Computed values

Task: estimate the DFT (r2SCAN) result for B2Pd15 (P3, No. 143) (remark: the magnetic order is undecided).
Answer: magnetic moment 1.88 μB per formula unit

Task: estimate the DFT (r2SCAN) result for Nb3V3O13 (Cm).
Answer: magnetic moment 3.43 μB per formula unit

Task: estimate the WC result for AuCu4Er (F-43m, No. 216) (remark: other calculations of this phase find no net moment).
Answer: magnetic moment 2.52 μB per formula unit

Q: What does r²SCAN+rVV10 give for Bi2IO4Tl (P4/mmm, No. 123)?
A: The magnetic moment is 0.00 μB per formula unit.

Q: What does DFT (r2SCAN) give for Bi2CoO6 (P321, No. 150) (remark: the magnetic order is undecided)?
A: The magnetic moment is 0.19 μB per formula unit.

Q: What does DFT (r2SCAN) give for Co3In2RuTi2 (Pn-3m, No. 224)?
A: The magnetic moment is 0.00 μB per formula unit.

Task: estimate the r²SCAN+D4 result for Cl4O2WZn (I-4m2, No. 119).
Answer: magnetic moment 0.00 μB per formula unit

Task: estimate the r²SCAN+rVV10 result for diindium pentatelluride(I).
Answer: magnetic moment 0.00 μB per formula unit

Q: What does DFT (r2SCAN) give for CoRh (P-6m2, No. 187)?
A: The magnetic moment is 2.76 μB per formula unit.

Task: estimate the DFT-PBEsol result for Al4Ba3O9 (P-31c, No. 163).
Answer: magnetic moment 0.00 μB per formula unit

Q: What does r²SCAN-L give for A15 triniobium aluminide?
A: The magnetic moment is 0.00 μB per formula unit.

Q: What does DFT (r2SCAN) give for Ag5Ni3 (Cmmm, No. 65) (remark: other calculations of this phase find no net moment)?
A: The magnetic moment is 1.10 μB per formula unit.

Task: estimate the DFT (r2SCAN) result for Al2AuTb (Cmcm, No. 63) (remark: 4f moments left out).
Answer: magnetic moment 0.00 μB per formula unit

Q: What does DFT (r2SCAN) give for CsMgNbO4 (F-43m, No. 216)?
A: The magnetic moment is 0.00 μB per formula unit.

Task: estimate the hybrid DFT (HSE06) result for AsMgPSi (Cc, No. 9).
Answer: magnetic moment 0.00 μB per formula unit

Task: estimate the DFT (r2SCAN) result for Ca2Pt2O7 (Fd-3m).
Answer: magnetic moment 2.00 μB per formula unit

Task: estimate the DFT-PBEsol result for Hf2O6RaSr (Cmcm, No. 63).
Answer: magnetic moment 0.00 μB per formula unit

Task: estimate the r²SCAN+rVV10 result for BiNPr2 (P4/nmm, No. 129) (remark: 4f moments left out).
Answer: magnetic moment 0.00 μB per formula unit

Task: estimate the DFT (r2SCAN) result for CsPd9Te4 (I4/mcm, No. 140).
Answer: magnetic moment 0.00 μB per formula unit

Task: estimate the WC result for Mn2SnNi9 (P-3m1) (remark: another spin order may be lower).
Answer: magnetic moment 9.94 μB per formula unit

Task: estimate the r²SCAN+U result for F11LiMn2Rb3Sc (P4/nmm, No. 129).
Answer: magnetic moment 0.00 μB per formula unit

Q: What does DFT-PBE give for RhTeU (I4/mmm, No. 139)?
A: The magnetic moment is 1.6 μB per formula unit.

Task: estimate the DFT (r2SCAN) result for Sr5Sn3 (I4/mcm).
Answer: magnetic moment 0.00 μB per formula unit

Task: estimate the r²SCAN+rVV10 result for CrITe2 (C2/m, No. 12) (remark: other calculations of this phase find no net moment).
Answer: magnetic moment 3.0 μB per formula unit

Task: estimate the DFT (r2SCAN) result for As4Mg (P21/c, No. 14).
Answer: magnetic moment 0.00 μB per formula unit

Q: What does hybrid DFT (HSE06) give for BeLi3O5P (Pna21, No. 33)?
A: The magnetic moment is 0.00 μB per formula unit.

Q: What does DFT (r2SCAN) give for La2URu3 (P63/mmc) (remark: the magnetic order is undecided)?
A: The magnetic moment is 0.27 μB per formula unit.

Q: What does DFT (r2SCAN) give for Al8YZr3 (R3m, No. 160)?
A: The magnetic moment is 0.43 μB per formula unit.

Q: What does r²SCAN+rVV10 give for CrN2Ti (C2/m, No. 12) (remark: another spin order may be lower)?
A: The magnetic moment is 2.03 μB per formula unit.

Q: What does DFT (r2SCAN) give for Ca3OS4Ti (P-1, No. 2)?
A: The magnetic moment is 0.00 μB per formula unit.

Task: estimate the DFT-PBEsol result for Au2Si2Sr (I4/mmm, No. 139).
Answer: magnetic moment 0.00 μB per formula unit

Task: estimate the r²SCAN+rVV10 result for As12ReSn2Tc5 (Fmm2, No. 42).
Answer: magnetic moment 0.00 μB per formula unit